Simulation summary

At the r2SCAN level, NbMoCr4 (F-43m, No. 216) shows a wavelength of the reflectance dip of 400 nm and a dip reflectivity R_dip of 56 %.
At the r2SCAN level, La2NiIn (P4/mmm, No. 123) shows a wavelength of the reflectance dip of 390 nm and a dip reflectivity R_dip of 46 %.
At the r²SCAN+rVV10 level, SrCaRhZn (R3m, No. 160) shows a wavelength of the reflectance dip of 490 nm and a dip reflectivity R_dip of 44 %.
At the r2SCAN level, Zr3Zn4 (I4/mmm, No. 139) shows a wavelength of the reflectance dip of 410 nm and a dip reflectivity R_dip of 48 %.
According to r2SCAN, LaPd6Au (P4/mmm, No. 123) has a wavelength of the reflectance dip of 570 nm and a dip reflectivity R_dip of 45 %.
According to r2SCAN, TaVCrRu (P4mm, No. 99) has a wavelength of the reflectance dip of 460 nm and a dip reflectivity R_dip of 56 %.
According to r2SCAN, La3ZnGa2 (P-3m1, No. 164) has a wavelength of the reflectance dip of 650 nm and a dip reflectivity R_dip of 58 %.
According to r2SCAN, Tm3Cu4Si4 (Immm) has a wavelength of the reflectance dip of 530 nm and a dip reflectivity R_dip of 45 %.
At the r2SCAN level, Ba3Pd4Ga4 (I-43m, No. 217) shows a wavelength of the reflectance dip of 550 nm and a dip reflectivity R_dip of 41 %.
According to r2SCAN, Ca2Pd3 (Immm, No. 71) has a wavelength of the reflectance dip of 620 nm and a dip reflectivity R_dip of 45 %.
According to r2SCAN, Sc4Ir2Ga (R-3m, No. 166) has a wavelength of the reflectance dip of 420 nm and a dip reflectivity R_dip of 38 %.
According to r²SCAN+U, rutile MoO2 (P42/mnm) has a wavelength of the reflectance dip of 480 nm and a dip reflectivity R_dip of 8 %.